Al8Pt3Sc3 in C2/m was studied in r2SCAN, where its elastic constant (C44) equals 75.6 GPa, its elastic constant (C55) equals 30.2 GPa, its elastic constant (C66) equals 65.3 GPa, its elastic constant (C15) equals -25.9 GPa, its elastic constant (C25) equals -14.8 GPa and its elastic constant (C35) equals 3.0 GPa.
Within r2SCAN+U, YCoF6 in C2 is found to have an elastic constant (C46) of -17.0 GPa.
Ba3Mo2O9Sc in Cm was studied in r2SCAN+U, where its elastic constant (C46) equals 6.4 GPa.
Within r2SCAN, La4Ni3Pb4 in R3 is found to have an elastic constant (C15) of -4.5 GPa.
C20H10La2O18 in P-1 was studied in r2SCAN+rVV10, where its elastic constant (C24) equals -19.9 GPa, its elastic constant (C25) equals 5.5 GPa, its elastic constant (C26) equals -10.6 GPa, its elastic constant (C34) equals -4.5 GPa, its elastic constant (C35) equals -0.9 GPa and its elastic constant (C36) equals -5.2 GPa.
Within r2SCAN, MnRh4Zn2Zr in P4/mmm is found to have an elastic constant (C11) of 300 GPa, an elastic constant (C12) of 101 GPa, an elastic constant (C13) of 159 GPa, an elastic constant (C33) of 249 GPa, an elastic constant (C44) of 101 GPa and an elastic constant (C66) of 53.9 GPa.
Au2Ba2In in C2/c was studied in r2SCAN, where its elastic constant (C44) equals 15.7 GPa, its elastic constant (C55) equals 17.5 GPa, its elastic constant (C66) equals 13.3 GPa, its elastic constant (C15) equals -0.1 GPa, its elastic constant (C25) equals 1.4 GPa and its elastic constant (C35) equals 3.0 GPa.
Within r2SCAN, Ga2La3Pt4 in C2/m is found to have an elastic constant (C46) of -3.6 GPa.
Within r2SCAN, Ni4P4TiZr2 in Pm is found to have an elastic constant (C44) of 110 GPa, an elastic constant (C55) of 77.7 GPa, an elastic constant (C66) of 103 GPa, an elastic constant (C15) of -11.8 GPa, an elastic constant (C25) of 7.5 GPa and an elastic constant (C35) of -19.5 GPa.
Within r2SCAN+rVV10, C2H9N4O4P in Cc is found to have an elastic constant (C44) of 5.4 GPa, an elastic constant (C55) of 12.6 GPa, an elastic constant (C66) of 6.0 GPa, an elastic constant (C15) of -6.4 GPa, an elastic constant (C25) of -2.3 GPa and an elastic constant (C35) of -6.2 GPa.
Within r2SCAN, Cu2O4W in P-1 is found to have an elastic constant (C11) of 190 GPa, an elastic constant (C12) of 56.7 GPa, an elastic constant (C13) of 65.9 GPa, an elastic constant (C22) of 70.0 GPa, an elastic constant (C23) of 40.5 GPa and an elastic constant (C33) of 106 GPa.
Within r2SCAN, CoGaY2 in Amm2 is found to have an elastic constant (C11) of 102 GPa, an elastic constant (C12) of 56.2 GPa, an elastic constant (C13) of 43.1 GPa, an elastic constant (C22) of 82.6 GPa, an elastic constant (C23) of 48.0 GPa and an elastic constant (C33) of 87.5 GPa.
Lu2O7Ti2 in P21 was studied in r2SCAN, where its elastic constant (C46) equals -0.6 GPa.
Within r2SCAN+rVV10, STl2 in P31m is found to have an elastic constant (C11) of 41.2 GPa, an elastic constant (C12) of 13.5 GPa, an elastic constant (C13) of 16.8 GPa, an elastic constant (C33) of 27.4 GPa, an elastic constant (C44) of 14.5 GPa and an elastic constant (C15) of 8.4 GPa.
C10H14O3 in P21 was studied in r2SCAN+rVV10, where its elastic constant (C44) equals 3.3 GPa, its elastic constant (C55) equals 7.5 GPa, its elastic constant (C66) equals 4.2 GPa, its elastic constant (C15) equals 0.4 GPa, its elastic constant (C25) equals -1.0 GPa and its elastic constant (C35) equals 0.4 GPa.
Within r2SCAN, Pt2Te in P63/mmc is found to have an elastic constant (C11) of 215 GPa, an elastic constant (C12) of 135 GPa, an elastic constant (C13) of 138 GPa, an elastic constant (C33) of 211 GPa and an elastic constant (C44) of 61.1 GPa.
CaGaRh3Zn in P-6m2 was studied in r2SCAN, where its elastic constant (C11) equals 177 GPa, its elastic constant (C12) equals 103 GPa, its elastic constant (C13) equals 105 GPa, its elastic constant (C33) equals 265 GPa and its elastic constant (C44) equals 63.5 GPa.
Within r2SCAN+rVV10, GeKRbS2Se in C2/m is found to have an elastic constant (C44) of 3.0 GPa, an elastic constant (C55) of 15.9 GPa, an elastic constant (C66) of 5.2 GPa, an elastic constant (C15) of 7.9 GPa, an elastic constant (C25) of 0.2 GPa and an elastic constant (C35) of -3.5 GPa.
Within r2SCAN, Ca2HfNbAs4 in P2/m is found to have an elastic constant (C44) of 68.9 GPa, an elastic constant (C55) of 69.4 GPa, an elastic constant (C66) of 55.6 GPa, an elastic constant (C15) of -24.6 GPa, an elastic constant (C25) of 24.8 GPa and an elastic constant (C35) of 0.5 GPa.
Within r2SCAN, C3GaV4 in P63/mmc is found to have an elastic constant (C11) of 484 GPa, an elastic constant (C12) of 118 GPa, an elastic constant (C13) of 130 GPa, an elastic constant (C33) of 414 GPa and an elastic constant (C44) of 179 GPa.
B2GeO6Sr in R-3 was studied in r2SCAN, where its elastic constant (C11) equals 313 GPa, its elastic constant (C12) equals 89.1 GPa, its elastic constant (C13) equals 84.3 GPa, its elastic constant (C33) equals 140 GPa, its elastic constant (C44) equals 44.5 GPa and its elastic constant (C14) equals 17.1 GPa.
NaB(OH)4 in P21/c was studied in r2SCAN+rVV10, where its elastic constant (C46) equals -5.0 GPa.
Within r2SCAN+rVV10, YAgTeS in P21 is found to have an elastic constant (C11) of 83.0 GPa, an elastic constant (C12) of 46.5 GPa, an elastic constant (C13) of 46.5 GPa, an elastic constant (C22) of 96.6 GPa, an elastic constant (C23) of 47.0 GPa and an elastic constant (C33) of 83.4 GPa.
Within r2SCAN, Ni7Pt4 in P-1 is found to have an elastic constant (C11) of 352 GPa, an elastic constant (C12) of 152 GPa, an elastic constant (C13) of 138 GPa, an elastic constant (C22) of 332 GPa, an elastic constant (C23) of 159 GPa and an elastic constant (C33) of 335 GPa.
Within r2SCAN+U, CrSnIrO6 in P42nm is found to have an elastic constant (C11) of 281 GPa, an elastic constant (C12) of 202 GPa, an elastic constant (C13) of 161 GPa, an elastic constant (C33) of 480 GPa, an elastic constant (C44) of 115 GPa and an elastic constant (C66) of 213 GPa.
F4ORb2Se in Cmcm was studied in r2SCAN, where its elastic constant (C44) equals 8.3 GPa, its elastic constant (C55) equals 21.6 GPa and its elastic constant (C66) equals 10.6 GPa.
ordered Hg0.5Zn0.5Te in Pmn21 was studied in r2SCAN+rVV10, where its elastic constant (C11) equals 74.3 GPa, its elastic constant (C12) equals 24.7 GPa, its elastic constant (C13) equals 39.4 GPa, its elastic constant (C22) equals 78.9 GPa, its elastic constant (C23) equals 40.0 GPa and its elastic constant (C33) equals 62.1 GPa.
Within r2SCAN, aragonite-type BLaO3 is found to have an elastic constant (C44) of 63.8 GPa, an elastic constant (C55) of 62.9 GPa and an elastic constant (C66) of 41.5 GPa.
Within r2SCAN+rVV10, C6H8N2O6 in P-1 is found to have an elastic constant (C44) of 6.0 GPa, an elastic constant (C55) of 21.9 GPa, an elastic constant (C66) of 14.8 GPa, an elastic constant (C14) of 4.9 GPa, an elastic constant (C15) of 29.8 GPa and an elastic constant (C16) of 4.5 GPa.
BeCd3O4 in Pmn21 was studied in r2SCAN, where its elastic constant (C11) equals 165 GPa, its elastic constant (C12) equals 109 GPa, its elastic constant (C13) equals 102 GPa, its elastic constant (C22) equals 176 GPa, its elastic constant (C23) equals 106 GPa and its elastic constant (C33) equals 189 GPa.
BiO5PPb in P-1 was studied in r2SCAN, where its elastic constant (C11) equals 58.8 GPa, its elastic constant (C12) equals 28.4 GPa, its elastic constant (C13) equals 30.5 GPa, its elastic constant (C22) equals 98.4 GPa, its elastic constant (C23) equals 14.9 GPa and its elastic constant (C33) equals 128 GPa.
CuO4S in C2/c was studied in r2SCAN, where its elastic constant (C44) equals 16.2 GPa, its elastic constant (C55) equals 48.0 GPa, its elastic constant (C66) equals 32.4 GPa, its elastic constant (C15) equals -13.4 GPa, its elastic constant (C25) equals 13.5 GPa and its elastic constant (C35) equals -20.1 GPa.